First-principles data

Na4PbO4 (sodium orthoplumbate) (P-1), nitrogen substituting for oxygen, 2i site at (0.34, 0.35, 0.97) by HSE -> transition level above valence band (+2/+1) 1.14 eV, transition level below conduction band (+2/+1) 1.68 eV, transition level above valence band (+1/0) 1.70 eV, transition level below conduction band (+1/0) 1.12 eV